First-principles data

[r2SCAN+rVV10 with HSE06 band edges] tetragonal SrCa2BiN (P4/mmm), H_{i} center, under the most favorable growth conditions for the defect (remark: further charges may be stable): formation energy with Fermi level at valence band top (charge +1) = -0.02 eV, formation energy with Fermi level at valence band top (charge -1) = 1.49 eV
[r2SCAN with HSE06 band edges] SrMg2S3 (P-3m1), Li on Sr's site, in the growth that favours it most: formation energy with Fermi level at valence band top (charge +1) = -0.17 eV, formation energy with Fermi level at valence band top (charge -1) = 1.04 eV
[r2SCAN with HSE06 band edges] Na2PtSe2 (Cmc21), Fe on Pt's site, in the growth that favours it most: formation energy with Fermi level at valence band top (charge +1) = 0.33 eV, formation energy with Fermi level at valence band top (charge 0) = 0.82 eV
[r2SCAN with HSE06 band edges] beta-Li3BN2, Li_{i} center, under the most favorable growth conditions for the defect: formation energy with Fermi level at valence band top (charge +1) = -2.03 eV
[r2SCAN with HSE06 band edges] cubic Mg6SnO8 (Fm-3m), H_{i} center, under the most favorable growth conditions for the defect (remark: further charges may be stable; The perfect crystal gains by a distortion that a defect or a carrier set off in another calculation, so it is probably unstable at 0 K, and these numbers are for the undistorted form): formation energy with Fermi level at valence band top (charge +1) = -2.16 eV, formation energy with Fermi level at valence band top (charge -1) = 7.82 eV
[r2SCAN with HSE06 band edges] K2Ag4S3 (C2/m), interstitial S, in the growth that favours it most (remark: further charges may be stable): formation energy with Fermi level at valence band top (charge 0) = 0.87 eV
[r2SCAN with HSE06 band edges] orthorhombic SrB2O4 (Pbcn), Be_{B} center, under the most favorable growth conditions for the defect: formation energy with Fermi level at valence band top (charge +1) = 2.37 eV, formation energy with Fermi level at valence band top (charge 0) = 2.61 eV, formation energy with Fermi level at valence band top (charge -1) = 4.37 eV
[r2SCAN with HSE06 band edges] triclinic ZnGa3ON3 (P1), C_{O} center, Wyckoff position 1a at (0.16, 0.83, 0.45), chemical potentials set by the host's decomposition phases (remark: further charges may be stable): formation energy with Fermi level at valence band top (charge +2) = 4.63 eV, formation energy with Fermi level at valence band top (charge -1) = 5.15 eV, formation energy with Fermi level at valence band top (charge -2) = 7.21 eV
[r2SCAN with HSE06 band edges] Sr3O(CO4) (I4/mcm), S on O's site, site 16l at 0.12 0.62 0.33, in the growth that favours it most: formation energy with Fermi level at valence band top (charge +3) = -1.93 eV, formation energy with Fermi level at valence band top (charge +2) = -1.24 eV, formation energy with Fermi level at valence band top (charge +1) = 1.07 eV, formation energy with Fermi level at valence band top (charge 0) = 2.35 eV, formation energy with Fermi level at valence band top (charge -1) = 7.87 eV, formation energy with Fermi level at valence band top (charge -2) = 13.01 eV
[r2SCAN+rVV10 with HSE06 band edges] K2AuP (Cmcm), C on P's site, in the growth that favours it most: formation energy with Fermi level at valence band top (charge -1) = 4.12 eV
[r2SCAN with HSE06 band edges] pucherite (BiVO4), Cl_{O} center, defect on 8d at 0.15, 0.31, 0.04, under the growth conditions where it forms most easily (remark: further charges may be stable): formation energy with Fermi level at valence band top (charge +1) = -1.25 eV, formation energy with Fermi level at valence band top (charge 0) = 1.31 eV
[r2SCAN with HSE06 band edges] orthorhombic P4ON6 (Pnnm), S_{N} center, Wyckoff position 8h (0.18, 0.88, 0.3), chemical potentials set by the host's decomposition phases (remark: further charges may be stable): formation energy with Fermi level at valence band top (charge +1) = -0.96 eV, formation energy with Fermi level at valence band top (charge 0) = 2.35 eV, formation energy with Fermi level at valence band top (charge -1) = 5.51 eV
[r2SCAN+rVV10 with HSE06 band edges] hexagonal BN (P6_3/mmc), V_{N} center, under the most favorable growth conditions for the defect (remark: The perfect crystal gains by a distortion that a defect or a carrier set off in another calculation, so it is probably unstable at 0 K, and these numbers are for the undistorted form; From another starting structure this defect rearranged the whole cell, so a lower form exists, its energies are upper limits, and its levels may be wrong): formation energy with Fermi level at valence band top (charge +1) = 2.54 eV, formation energy with Fermi level at valence band top (charge 0) = 5.35 eV, formation energy with Fermi level at valence band top (charge -1) = 9.33 eV
[r2SCAN with HSE06 band edges] orthorhombic Ga3Al2P3S3 (Pmm2), V_{P} center, Wyckoff position 1c at (0.5, 0, 0.74), growth conditions giving the defect its lowest formation energy (remark: further charges may be stable): formation energy with Fermi level at valence band top (charge -3) = 8.33 eV
[r2SCAN with HSE06 band edges] LuTaO4 (I41/a), N on O's site, in the growth that favours it most (remark: further charges may be stable): formation energy with Fermi level at valence band top (charge +3) = -2.27 eV, formation energy with Fermi level at valence band top (charge +2) = -1.32 eV, formation energy with Fermi level at valence band top (charge +1) = 0.63 eV, formation energy with Fermi level at valence band top (charge 0) = 2.49 eV, formation energy with Fermi level at valence band top (charge -1) = 4.29 eV
[r2SCAN+rVV10 with HSE06 band edges] monoclinic BiIn3Te6 (P2_1/m), Sn_{Bi} center, under the most favorable growth conditions for the defect (remark: further charges may be stable): formation energy with Fermi level at valence band top (charge -1) = -0.01 eV
[r2SCAN with HSE06 band edges] tetragonal BaAgSF (P4/nmm), Ba_{Ag} center, under the most favorable growth conditions for the defect (remark: further charges may be stable): formation energy with Fermi level at valence band top (charge -1) = 6.22 eV
[r2SCAN with HSE06 band edges] cubic Mg6TiO8 (Fm-3m), Cl_{O} center, Wyckoff site 24e at 0.23, 0, 0, growth conditions giving the lowest defect formation energy: formation energy with Fermi level at valence band top (charge +1) = -2.14 eV, formation energy with Fermi level at valence band top (charge 0) = 2.31 eV
[r2SCAN with HSE06 band edges] Ba2Sn (Pnma), Cr on Ba's site, site 4c at 0.15 0.25 0.58, in the growth that favours it most (remark: further charges may be stable): formation energy with Fermi level at valence band top (charge +2) = 2.15 eV, formation energy with Fermi level at valence band top (charge 0) = 1.84 eV, formation energy with Fermi level at valence band top (charge -1) = 1.93 eV, formation energy with Fermi level at valence band top (charge -2) = 2.77 eV
[r2SCAN with HSE06 band edges] orthorhombic Ag2GeS3 (Cmc2_1), P_{S} center, 4a site at x = 0, y = 0.36, z = 0.83, growth conditions giving the lowest defect formation energy (remark: further charges may be stable): formation energy with Fermi level at valence band top (charge +1) = 0.94 eV, formation energy with Fermi level at valence band top (charge -1) = 1.32 eV
[r2SCAN+rVV10 with HSE06 band edges] chalcopyrite CdSnP2 (I-42d), H_{i} center, under the most favorable growth conditions for the defect (remark: further charges may be stable): formation energy with Fermi level at valence band top (charge +1) = 0.63 eV, formation energy with Fermi level at valence band top (charge -1) = 2.92 eV
[r2SCAN+rVV10 with HSE06 band edges] triclinic CuP10 (P-1), C_{P} center, 2i site, fractional coordinates 0.17, 0.13, 0.01, growth regime where this defect forms most readily: formation energy with Fermi level at valence band top (charge 0) = 2.41 eV, formation energy with Fermi level at valence band top (charge -1) = 2.70 eV
[r2SCAN with HSE06 band edges] c-In2O3, Sb_{In} center, 8a site at x = 0, y = 0, z = 0, growth conditions giving the lowest defect formation energy (remark: further charges may be stable): formation energy with Fermi level at valence band top (charge +2) = -5.13 eV, formation energy with Fermi level at valence band top (charge +1) = -2.63 eV, formation energy with Fermi level at valence band top (charge 0) = -0.06 eV
[r2SCAN with HSE06 band edges] KNd(SO4)2·H2O (P21/c), interstitial K, in the growth that favours it most (remark: further charges may be stable): formation energy with Fermi level at valence band top (charge 0) = 2.92 eV
[r2SCAN with HSE06 band edges] dmitryivanovite (CaAl2O4), V_{O} center, Wyckoff site 4e at 0.49, 0.66, 0.56, growth conditions giving the lowest defect formation energy (remark: further charges may be stable): formation energy with Fermi level at valence band top (charge +2) = -6.69 eV, formation energy with Fermi level at valence band top (charge +1) = -2.43 eV, formation energy with Fermi level at valence band top (charge 0) = 0.95 eV
[r2SCAN with HSE06 band edges] wolframite-type ScTaO4 (P2/c), F_{O} center, 4g (0.24, 0.12, 0.59), in the defect's most favourable growth limit: formation energy with Fermi level at valence band top (charge +1) = -3.70 eV, formation energy with Fermi level at valence band top (charge 0) = 0.97 eV, formation energy with Fermi level at valence band top (charge -1) = 6.23 eV
[r2SCAN+rVV10 with HSE06 band edges] monoclinic Ag2CdSiTe2Se2 (C2), Fe_{Cd} center, under the most favorable growth conditions for the defect: formation energy with Fermi level at valence band top (charge +1) = 0.10 eV, formation energy with Fermi level at valence band top (charge 0) = 0.25 eV, formation energy with Fermi level at valence band top (charge -1) = 1.83 eV
[r2SCAN with HSE06 band edges] alpha-quartz-type GaAsO4 (P3121), O vacancy, site 6c at 0.1 0.7 0.79, in the growth that favours it most (remark: further charges may be stable): formation energy with Fermi level at valence band top (charge +2) = -3.80 eV, formation energy with Fermi level at valence band top (charge +1) = -1.10 eV, formation energy with Fermi level at valence band top (charge 0) = 1.31 eV
[r2SCAN with HSE06 band edges] orthorhombic CdGaON (Pca2_1), V_{O} center, atomic chemical potentials pinned by the products of host decomposition (remark: further charges may be stable): formation energy with Fermi level at valence band top (charge +2) = -0.98 eV, formation energy with Fermi level at valence band top (charge +1) = 0.00 eV, formation energy with Fermi level at valence band top (charge 0) = 0.87 eV
[r2SCAN with HSE06 band edges] monoclinic IrSb2 (P2_1/c), C_{Sb} center, Wyckoff site 4e at 0.16, 0.64, 0.32, growth conditions giving the lowest defect formation energy: formation energy with Fermi level at valence band top (charge +1) = 3.54 eV, formation energy with Fermi level at valence band top (charge 0) = 3.98 eV
[r2SCAN with HSE06 band edges] monoclinic Ca2Ta2O7 (C2/m), Ca_{i} center, under the most favorable growth conditions for the defect (remark: further charges may be stable): formation energy with Fermi level at valence band top (charge +2) = -6.50 eV, formation energy with Fermi level at valence band top (charge +1) = -1.74 eV, formation energy with Fermi level at valence band top (charge 0) = 3.29 eV
[r2SCAN with HSE06 band edges] TaRuAs (F-43m), Te on As's site, in the growth that favours it most: formation energy with Fermi level at valence band top (charge +1) = -0.04 eV, formation energy with Fermi level at valence band top (charge 0) = 1.28 eV